{"formula": "CaV₅O₇", "sg": "P2₁/c, No. 14", "xc": "r2SCAN+U", "volume [Å³ per atom]": 10.4}
{"formula": "Ba₂Ag₃In₂", "sg": "Cmcm, No. 63", "xc": "DFT-r2SCAN", "mean Bader basin volume (Ba) [Å³]": 29.1, "mean Bader basin volume (Ag) [Å³]": 29.2, "mean Bader basin volume (In) [Å³]": 28.2}